Calculated properties

formula; symmetry; case; theory; result
NbPt2S4Se2; C2/m, no. 12; 4.5 GPa; r²SCAN+D3(BJ); DOS within ~0.2 eV of EF 0.443 states/eV per atom
calcium copper fluoride CaCuF6; R-3m, no. 166; -; r²SCAN; volume per atom 11 Å3/atom